compound  symmetry  system  measured  theory  remark  result
alpha-NaSbS2  -  S_i defect  -  r2SCAN with HSE06 band edges  further charges may be stable  (0/2-) thermodynamic transition level above the valence band edge 1.08 eV; (0/2-) thermodynamic transition level below the conduction band edge 0.49 eV
orthorhombic Tb2Ni2Zn  Immm  -  -  DFT-r2SCAN  -  R(450 nm) 55 %; R(550 nm) 54 %; R(633 nm) 55 %; R(650 nm) 55 %
rhombohedral La2GeI2  R-3m  -  -  r2SCAN + spin-orbit coupling  The undoped crystal's own electrons and holes change the coefficient by 10 μV/K or more up to 10¹⁹ per cm³ at 600 K and up to 10²⁰ at 900 K, and the second set's often at heavier doping and lower temperature too. Those values, of which some even have their sign reversed, hang on the gap, and on giving electrons and holes the same relaxation time. r2SCAN usually makes a gap too narrow. HSE06 gives these bands a gap of 0.60 eV  undoped Seebeck coefficient at 300 K in the density-of-states scattering model -509 μV/K; undoped Seebeck coefficient at 600 K in the density-of-states scattering model -455 μV/K; undoped Seebeck coefficient at 900 K in the density-of-states scattering model -347 μV/K
Tc3Fe13  Amm2  -  -  DFT-r2SCAN  -  density 8.69 g/cc; energy above the convex hull of competing phases 58 meV/atom; atomisation energy per atom 4.91 eV per atom; density of states at the Fermi level 0.63 per eV per atom
orthorhombic PdS2  Pbca  Pd 3d core electrons, reference: palladium, in space group 225  -  DFT-r2SCAN  -  initial-state contribution to the core-level shift 1.25 eV
trigonal Rb3Li2HgF8  P-3m1  -  -  DFT-r2SCAN  -  (ρλ)_max (worst transport axis) 250 ×10⁻¹⁶ Ω m²; transport spin polarisation -100 %
monoclinic Sr3Ir2Sb4  C2/m  121Sb Mössbauer effect  -  r2SCAN+rVV10  -  average isomer shift relative to InSb 0.31 mm/s
tetragonal Nb2Rh2GaSb  I-42d  (110) slab, outermost layer Nb2Rh2GaSb, subsurface Nb2Rh2GaSb  -  DFT-r2SCAN  -  E_surf 2.10 J/m2
monoclinic Sr4Ca5Mg2  P2/m  -  -  DFT-r2SCAN  -  V_zz(Mg) 0.94 ×10²¹ V/m²; electric field gradient asymmetry η at the magnesium nucleus 0.25; Mg quadrupolar coupling magnitude 4.52 MHz; highest Mg NQR frequency 1.34 MHz
monoclinic C22H8NiO6S12  P21/c  at 3 gigapascals  -  HSE06+D3(BJ)  -  electron effective mass 1.59 mₑ
hexagonal HfTiP  P-62m  -  -  DFT-r2SCAN  -  ρ(300 K) 105.1 uOhm cm
Pb3SiO8  R-3  -  -  DFT-PBEsol  -  E_form -1.22 eV per atom
K2Si2O5  Cc  -  formation enthalpy -2508.7 kJ/mol, or -2.889 eV/atom (monoclinic, 298 K)  DFT-PBE  -  E_form -2.51 eV per atom
MgSi0.375Ge0.625P2  I-42d  random solid solution  -  DFT-r2SCAN  -  volume 21.6 Å3/atom
hexagonal ZrB2 (10-11) on a tetragonal AlInP2 (112) [zincblende (110)] substrate  -  -  -  r2SCAN+rVV10  -  minimum interfacial distance 1.96 Å; interfacial dipole energy -0.31 eV
cubic Mg31ZnO32  Pm-3m  -  -  DFT-r2SCAN  -  electron polaron coupling constant α 1.76; e⁻ polaron binding energy 158 meV; m*_pol (electron) 0.53 mₑ; Fröhlich coupling constant α for holes 5.66; mean polar LO phonon energy 88 meV
cubic Na6VI8  Fm-3m  -  -  r2SCAN+U+rVV10 shifted to the HSE06 gap  -  direct-transition absorption onset at α = 10 × 10⁴ cm⁻¹ 4.98 eV; optical absorption coefficient for vertical transitions at a wavelength of 589 nm 0.00 per μm; limiting efficiency of a 0.5-micrometre-thick solar cell based on the direct absorption spectrum 0.0 %
tetragonal CaPdZnGe2  I-4m2  -  -  DFT-r2SCAN  -  elastic shear modulus 37.9 GPa; elastic modulus (E) 99.2 GPa; Poisson's ratio (μ) 0.31; density 6.38 g/cc; bulk modulus B 85.1 GPa; elastic anisotropy (universal index) 0.34
monoclinic C14H8N2O4  Pc  -  -  r2SCAN+rVV10  -  elastic shear modulus 4.1 GPa; elastic modulus (E) 11.1 GPa; Poisson's ratio (μ) 0.36; density 1.61 g/cc; bulk modulus B 12.7 GPa; elastic anisotropy (universal index) 2.7
Mg5HgSi  P4/mmm  (101) surface  -  DFT-r2SCAN  -  E_surf 0.70 J/m2
rhombohedral Au2Bi2Sb  R-3m  -  -  r2SCAN+rVV10  -  V_zz(Bi) -2.15 ×10²¹ V/m²; electric field gradient asymmetry η at the bismuth nucleus 0.00; Bi quadrupolar coupling magnitude 21.9 MHz; highest Bi NQR frequency 3.65 MHz; V_zz(Sb) 3.14 ×10²¹ V/m²; electric field gradient asymmetry η at the antimony nucleus 0.00
monoclinic C15H12N2O  P21  -  -  r2SCAN+rVV10  -  E_above_hull 196 meV/atom; atomisation energy per atom 5.26 eV per atom; density 1.41 g/cc
hexagonal Ca2Ni3Ga  P63/mmc  -  -  DFT-r2SCAN  -  V_zz(Ca) 0.22 ×10²¹ V/m²; electric field gradient asymmetry η at the calcium nucleus 0.00; Ca quadrupolar coupling magnitude 0.215 MHz; highest Ca NQR frequency 0.046 MHz; V_zz(Ni) -3.48 ×10²¹ V/m²; electric field gradient asymmetry η at the nickel nucleus 0.37
triclinic Zn2OsCl8  P-1  -  -  r2SCAN+rVV10  -  E_above_hull 20 meV/atom; atomisation energy per atom 3.11 eV per atom; density 3.98 g/cc; spin-orbit-corrected formation energy per atom -1.065 eV per atom